Simulation summary

[r²SCAN] LiZn2BO4 (space group Pnma): unit cell volume (Z = 4) = 309.1 Å³
[r2SCAN+rVV10] RhPd3ZnIn3 (space group Fd-3m): conventional cell volume = 2071 Å³, number of formula units Z = 16, volume per atom = 16.18 Å³
[PET-OMat-S (machine-learned potential)] CoCuGeSi (space group Pmc21): unit cell volume (8 atoms) = 107.1 Å³
[r²SCAN] MnFe3PtPd (space group Pmm2): cell volume V = 82.44 Å³, number of formula units Z = 1
[PBEsol] zeta-Nb4C3: conventional cell volume (hexagonal axes) = 256.7 Å³, number of formula units Z = 3
[LDA] LuIr2Al3 (space group P6/mmm): cell volume = 96.78 Å³, number of formula units Z = 1, volume per atom = 16.13 Å³
[LDA] beta-tin-type indium antimonide: volume of the unit cell = 104.3 Å³, number of formula units Z = 2, volume per atom = 26.07 Å³
[HSE06] CdZn3SeTe2S (space group Pm): volume of the unit cell = 212.7 Å³, number of atoms in the cell = 8, volume per atom = 26.59 Å³
[PET-OMAD-S (machine-learned potential)] W3Hf5Si6Ge2 (space group Pmm2): cell volume V (Z = 1) = 264.7 Å³, volume per atom = 16.54 Å³
[r²SCAN] Rb3AgPb4 (space group Pmmn): unit cell volume = 670.1 Å³, number of atoms in the cell = 16
[r²SCAN] Na5Au(CO3)3 (space group P-1): unit cell volume = 468.7 Å³, number of atoms in the cell = 36
[PBE] Ba2Ca3Co9 (space group R3m): cell volume V (hexagonal axes) = 793.0 Å³, number of atoms in the cell = 42